## Ca4GdO(BO3)3 (space group Cm)
r²SCAN results
ferroelectric switching barrier (upper bound): 260 meV/atom
polar double-well depth (upper bound): 141 meV/atom
upper limit of the intrinsic coercive field: 366 MV/cm
energy of the nonpolar reference structure relative to the polar phase: 141 meV/atom

## Al7BN8 (space group Cm, no. 8)
r²SCAN results
ferroelectric switching barrier (upper bound): 310 meV/atom
upper limit of the intrinsic coercive field: 156 MV/cm
energy of the nonpolar reference structure relative to the polar phase: 310 meV/atom

## BiTeO4 (space group Cc, no. 9)
r²SCAN results
ferroelectric switching barrier (upper bound): 373 meV/atom
polar double-well depth (upper bound): 235 meV/atom
upper limit of the intrinsic coercive field: 188 MV/cm
energy of the nonpolar reference structure relative to the polar phase: 235 meV/atom